Simulation summary

SCAN predicts that HgCd2Mg3Se6 (space group P3m1) (2 GPa) has a hole mass (harmonic mean over directions) of 0.353 m_e.

DFT-LDA gives In2ScYN4 (space group C2/m) (remark: doubtful) a hole mass (harmonic mean over directions) of 0.406 m_e.

r2SCAN+D3(BJ) predicts that ZnLuAsO (space group R-3m) has a hole mass (harmonic mean over directions) of 0.310 m_e.

rev-vdW-DF2 gives InGa5Te3Se3 (space group Cm) a hole mass (harmonic mean over directions) of 0.278 m_e.

DFT (PBEsol) gives RbCl2 (space group I4/mmm) a hole mass (harmonic mean over directions) of 1.164 m_e.

DFT (r2SCAN) gives K2Na3H5 (space group C2/m) a hole mass (harmonic mean over directions) of 2.214 m_e.

DFT (PBEsol) gives Cd2Al3GaTe8 (space group C2) a hole mass (harmonic mean over directions) of 0.268 m_e.

r2SCAN+D3(BJ) gives Sc2CF2 (space group R-3m) (+0.75% shear strain between [11-20] and [0001]) (remark: doubtful) a hole mass (harmonic mean over directions) of 1.071 m_e.

DFT (PBEsol) predicts that NaCl (space group R3m) has a hole mass (harmonic mean over directions) of 2.132 m_e, a shear modulus (Hill average) of 2.26 GPa, a Young's modulus (Hill average) of 6.51 GPa, an elastic constant C11 of 22.95 GPa and an elastic constant C12 of 18.26 GPa. Experimentally, NaCl (Fm-3m) has a Young's modulus of 40 GPa (polycrystal, hot forged). Experimentally, NaCl (cubic, Fm-3m) has a shear modulus of 15 GPa (polycrystal, 293 K).

DFT (PBEsol) predicts that VNa2KSe4 (space group I-42m) has a hole mass (harmonic mean over directions) of 0.886 m_e.

DFT (PBEsol) predicts that Pb3BaSeS3 (space group I4/mmm) has a hole mass (harmonic mean over directions) of 0.136 m_e.

mBJ predicts that CaO2 (space group Pna2_1) (remark: doubtful) has a hole mass (harmonic mean over directions) of 4.427 m_e.

DFT (r2SCAN) predicts that Ba8N4BrClI2 (space group P2/m) (remark: doubtful) has a hole mass (harmonic mean over directions) of 1.644 m_e.

DFT (PBEsol) gives ordered Ba1.5Sr0.5H3Br (space group Cm) a hole mass (harmonic mean over directions) of 0.329 m_e, a shear modulus (Hill average) of 18.85 GPa, a Young's modulus (Hill average) of 47.84 GPa, a highest zone-centre vibration of the computed cell of 979.6 cm⁻¹, an energy of mixing from Ba2H3Br and Sr2H3Br in the P-3m1 structure of 5.389 meV/atom and a Poisson's ratio (Hill average) of 0.269.

DFT (r2SCAN) predicts that K2Na4I5Cl (space group C2/m) (+1.2% shear deformation between [010] and [001]) has a hole mass (harmonic mean over directions) of 0.993 m_e and a shear stress of 0.076 GPa.

SG4 gives Cs2SF4Cl2 (space group I4/m) (remark: doubtful) a hole mass (harmonic mean over directions) of 3.898 m_e.